Q: What does r2SCAN give for CuMgP2O7 (space group C2/c)?
A: The unit cell volume (Z = 4) is 470.4 Å³.

Q: What does PET-OMAD-S (machine-learned potential) give for Hf2HgC (space group Cmcm)?
A: The volume of the unit cell (Z = 4) is 264.5 Å³ and the volume per atom is 16.53 Å³.

Task: estimate the r2SCAN result for Sc₄Ta₃NbO₁₆ (space group C2).
Answer: cell volume 563.0 Å³ and number of formula units Z 2

Task: estimate the r²SCAN+rVV10 result for Mn₂VS₄ (space group C2/m).
Answer: unit-cell volume (28 atoms) 488.3 Å³ and volume per atom 17.44 Å³